Calculated properties

Pb<sub>3</sub>C<sub>2</sub>Ge (P3m1, no. 156) / r2SCAN meta-GGA / conventional cell volume (12 atoms): 276.0 Å³
scheelite-type strontium molybdate(VI) (I4<sub>1</sub>/a, no. 88) / PBE0 / conventional cell volume: 353.5 Å³ / number of atoms in the cell: 24 / volume per atom: 14.73 Å³
BGe<sub>2</sub>P (I-42d, no. 122) / WC / conventional cell volume (Z = 4): 268.4 Å³ / volume per atom: 16.78 Å³
silver mercuric iodide (I-4, no. 82) / r2SCAN meta-GGA / conventional cell volume (Z = 2): 534.4 Å³
Ni<sub>2</sub>GeS<sub>4</sub> (Fd-3m, no. 227) / HSE06 hybrid DFT / conventional cell volume: 924.5 Å³ / number of formula units Z: 8
MgCuS<sub>2</sub> (C2/m, no. 12) / DFT (PBEsol) / conventional cell volume (8 atoms): 135.1 Å³ / volume per atom: 16.89 Å³
Cu<sub>2</sub>SSe (P3m1, no. 156) / SevenNet-l3i5 (machine-learned potential) / conventional cell volume: 219.2 Å³ / number of formula units Z: 3 / volume per atom: 18.27 Å³
GaSc<sub>2</sub>N<sub>3</sub> (P-3m1, no. 164) / PET-OMat-S (machine-learned potential) / conventional cell volume: 65.75 Å³ / number of formula units Z: 1 / volume per atom: 10.96 Å³
In<sub>4</sub>MgAgLa (P4/mmm, no. 123) / WC / conventional cell volume: 174.8 Å³ / number of formula units Z: 1
chalcopyrite silver gallium disulfide (I-42d, no. 122) / optB88-vdW / conventional cell volume (16 atoms): 352.3 Å³ / volume per atom: 22.02 Å³
V<sub>2</sub>TiO<sub>7</sub> (Pa-3, no. 205) / r2SCAN+U / conventional cell volume: 630.8 Å³ / number of atoms in the cell: 40
Cd<sub>4</sub>Sn<sub>2</sub>Se<sub>3</sub>Te<sub>3</sub> (P3m1, no. 156) / PET-OMAD-S (machine-learned potential) / conventional cell volume: 406.2 Å³ / number of atoms in the cell: 12 / volume per atom: 33.85 Å³
Co<sub>12</sub>Ta<sub>2</sub>P<sub>7</sub> (P-6, no. 174) / SevenNet-0 (machine-learned potential) / conventional cell volume (21 atoms): 239.4 Å³
Hg5Se2Te3 (R3m) / Stillinger-Weber (force field) / conventional cell volume (hexagonal axes): 941.9 Å³ / number of atoms in the cell: 30
TiAlB4 (P6/mmm) / r2SCAN meta-GGA / conventional cell volume (Z = 1): 51.00 Å³ / volume per atom: 8.500 Å³
ZnRhFeTa (F-43m, no. 216) / r2SCAN meta-GGA / conventional cell volume (16 atoms): 218.2 Å³ / volume per atom: 13.64 Å³
Hf<sub>2</sub>PSe<sub>2</sub> (R-3m, no. 166) / rVV10 / conventional cell volume (hexagonal axes): 336.9 Å³ / number of formula units Z: 3
ScLa<sub>3</sub>N (Pm-3m, no. 221) / r2SCAN meta-GGA / conventional cell volume: 139.1 Å³ / number of formula units Z: 1
Zn<sub>3</sub>Ba<sub>3</sub>N<sub>4</sub> (C2/m, no. 12) / r2SCAN meta-GGA / conventional cell volume: 369.4 Å³ / number of formula units Z: 2
HgZn2S2Te (P3m1) / DFT (PBEsol) / conventional cell volume (Z = 1): 144.9 Å³
Re<sub>2</sub>MgN<sub>4</sub> (Pnnm, no. 58) / r2SCAN meta-GGA / conventional cell volume (Z = 2): 149.7 Å³ / volume per atom: 10.69 Å³
Pb2NbTiO6 (P4/mmm) / DFT (PBE) / conventional cell volume: 130.9 Å³ / number of atoms in the cell: 10
Sr2CaWO6 (P21/c) / LAK / conventional cell volume: 282.4 Å³ / number of atoms in the cell: 20 / volume per atom: 14.12 Å³
GePb<sub>3</sub>C<sub>3</sub>Sn (R3m, no. 160) / HSE06 hybrid DFT / conventional cell volume (hexagonal axes, 24 atoms): 513.3 Å³
Zr5Ga2C3 (R-3m) / r2SCAN meta-GGA / conventional cell volume (hexagonal axes, Z = 3): 487.2 Å³
Si<sub>4</sub>BiAs<sub>5</sub> (P-3m1, no. 164) / r2SCAN meta-GGA / conventional cell volume (20 atoms): 515.2 Å³
silver bismuth sulphide (R-3m, no. 166) / DFT (PBEsol) / conventional cell volume (hexagonal axes, Z = 3): 335.6 Å³
ZnCuZr (P-6m2, no. 187) / r2SCAN meta-GGA / conventional cell volume (Z = 1): 47.55 Å³
CaLaZn4 (Imm2) / HISS / conventional cell volume (12 atoms): 269.2 Å³
GaAlNAs (P3m1) / DFT (PBEsol) / conventional cell volume (Z = 1): 65.78 Å³
GaAl<sub>6</sub>BP<sub>8</sub> (F-43m, no. 216) / DFT (PBEsol) / conventional cell volume: 1229 Å³ / number of formula units Z: 4
PaK<sub>3</sub>Ge<sub>2</sub>Se<sub>6</sub> (C2/m, no. 12) / r2SCAN+rVV10 / conventional cell volume: 668.9 Å³ / number of formula units Z: 2